Calculated properties

Within r2SCAN+rVV10, HfNb2O7 [P2_1/c, #14] is found to have a formation energy of -3.20 eV per atom.
Cs2Mg2Zn6As3P3 [Fmm2, #42] (Fmm2 configuration, 57% heteroatomic pairs) was studied in DFT-HSE06, where its formation energy equals -0.50 eV per atom.
NbRhGa [P6_3/mmc, #194] was studied in DFT-r2SCAN, where its formation energy equals -0.63 eV per atom.
Within DFT-PBEsol, RbPbSbBr4Cl2 [C2] is found to have a formation energy of -1.16 eV per atom.